Calculated properties

Zr<sub>4</sub>Ni<sub>4</sub>AlGaSb<sub>2</sub> [I-4] | DFT-PBEsol | calculated bandgap energy: 0.53 eV
KUBr<sub>5</sub> [C2/c] | r²SCAN+U | principal component of the electric field gradient at the potassium site: -0.43 ×10²¹ V/m² | asymmetry parameter of the electric field gradient at K: 0.52 | absolute value of the nuclear quadrupole coupling constant of potassium: 0.626 MHz | highest K NQR frequency: 0.327 MHz
SrAu<sub>4</sub>Zn<sub>2</sub> [I4/mmm] | DFT (r2SCAN) | unscreened free-carrier plasma energy ħω_p: 5.46 eV | lowest unscreened intraband plasma energy over electric-field directions: 5.38 eV | plasmonic FOM (−Re ε/Im ε) at 633 nm: 0.49 | solar absorptance of an opaque sample: 32 % | T<sub>vis</sub> of a 10 nm film: 21 % | bandwidth of hyperbolic dispersion: 0.00 eV
half-Heusler TiPdSn, (1 0 0) surface plane | DFT (r2SCAN) | surface formation energy: 1.69 J m-2
Cu2InAlO4 [C2/m] | r²SCAN+rVV10 | conduction-band effective mass: 0.55 m₀
NdBC [P2<sub>1</sub>2<sub>1</sub>2<sub>1</sub>] | DFT (r2SCAN) | partial DOS of Nd 5d states at E<sub>F</sub> per eV and Nd atom: 0.43 | partial DOS of B 2p states at E<sub>F</sub> per eV and B atom: 0.097 | partial DOS of C 2p states at E<sub>F</sub> per eV and C atom: 0.099
NbV<sub>3</sub>Mn<sub>4</sub> [Pmmm] | DFT (r2SCAN) | unscreened free-carrier plasma energy ħω_p: 4.77 eV | lowest unscreened intraband plasma energy over electric-field directions: 4.40 eV | lowest plasmon energy ħω_pl: 11.22 eV | solar absorptance of an opaque sample: 45 % | T<sub>vis</sub> of a 10 nm film: 24 % | bandwidth of hyperbolic dispersion: 0.00 eV
In<sub>2</sub>AsP [P4/nmm], 2/2 SL | hybrid DFT (HSE06) | electronic DOS in a window of about ±0.4 eV centered on the Fermi energy: 0.412 states/eV per atom
CsPbRhF6 [Imma] | DFT (r2SCAN) | electron effective mass along [100]: 0.76 m₀
YRuGa [Pnma] | DFT (r2SCAN) | principal component of the electric field gradient at the gallium site: 4.64 ×10²¹ V/m² | asymmetry parameter of the electric field gradient at Ga: 0.06 | absolute value of the nuclear quadrupole coupling constant of gallium: 19.2 MHz | highest Ga NQR frequency: 9.61 MHz
LaRhGa<sub>2</sub> [P2<sub>1</sub>/m] | DFT (r2SCAN) | bandwidth of hyperbolic dispersion: 0.00 eV | average imaginary part of the interband relative permittivity (800–2500 nm): 31
TiMoS2Se2 [Pm], I substituting for S (site 3 of 4), 25% I | rVV10 | electronic DOS in a window of about ±0.4 eV centered on the Fermi energy: 0.638 states/eV per atom
Cu<sub>2</sub>Co [P-3m1] | DFT (r2SCAN) (remark: doubtful) | volume: 11.4 Å3/atom
beta-pearl ash [C2/c] | DFT (r2SCAN) | ΔE<sub>hull</sub>: 0.0 meV/atom | E<sub>coh</sub>: 4.88 eV atom⁻¹ | calculated density: 2.47 g/cc; vs experiment: K2CO3 (monoclinic, P21/c): density = 2.428 g/cm³ (292 K)
ZnSiAsP [Cc] | DFT (r2SCAN) | modulus of rigidity (G): 54 GPa | modulus of elasticity in tension: 134 GPa
Ag<sub>2</sub>CdSiTe<sub>2</sub>Se<sub>2</sub> [Fmm2], n-type conduction | HSE06+SOC | maximum PF/τ at 300 K with a Seebeck coefficient of at least 100 μV/K in magnitude: 1.4 ×10¹⁰ W/(m K² s) | maximum PF/τ at 600 K with a Seebeck coefficient of at least 100 μV/K in magnitude: 4.1 ×10¹⁰ W/(m K² s) | maximum PF/τ at 900 K with a Seebeck coefficient of at least 100 μV/K in magnitude: 15 ×10¹⁰ W/(m K² s)
BaAgAuSb2 [P4/nmm] | r²SCAN+rVV10 | maximum ρλ over the transport axes: 57.1 ×10⁻¹⁶ Ω m²
NiTeO<sub>4</sub> [Imma] | r²SCAN+U | separation of the two highest valence bands in the VBM spin channel: 0.08 eV
La<sub>6</sub>InSn [P4/mmm] | DFT (r2SCAN) | partial DOS of La 5d states at E<sub>F</sub> per eV and La atom: 1.19 | partial DOS of La 4f states at E<sub>F</sub> per eV and La atom: 0.12 | partial DOS of In 5s states at E<sub>F</sub> per eV and In atom: 0.010 | partial DOS of In 5p states at E<sub>F</sub> per eV and In atom: 0.27 | partial DOS of Sn 5s states at E<sub>F</sub> per eV and Sn atom: 0.009 | partial DOS of Sn 5p states at E<sub>F</sub> per eV and Sn atom: 0.16
cobalt(II) tetrachloroaluminate [C2/c] | r²SCAN+U+rVV10 | average Bader volume of Co: 10.6 Å³ | average Bader volume of Al: 4.6 Å³ | average Bader volume of Cl: 31.5 Å³
Rb3TlIn2O6 [C2/m], at 300 K | DFT (r2SCAN) | median mean free path Λ of thermal energy carriers: 25 nm | median group velocity of heat-carrying phonons: 2.3 km/s | median heat-carrier lifetime: 9.3 ps
MoTaSnSe<sub>6</sub> [P3m1] | SCAN+rVV10 | electronic DOS in a window of about ±0.2 eV centered on the Fermi energy: 0.365 states/eV per atom
DyBiSbAsSe<sub>6</sub> [P2<sub>1</sub>/m], gap: HSE06, wavelength: 365, period: 100, width: 30, height: 120 | Meep, on r²SCAN with the gap of HSE06 | extinction ratio of the wire-grid polariser at a wavelength of 365 nm: 43.9 dB | WGP transmission T (λ = 365 nm): 65 %
Ba<sub>3</sub>Sn<sub>4</sub>Ge<sub>2</sub> [C2/m] | DFT (r2SCAN) | heat of formation: -0.66 eV atom⁻¹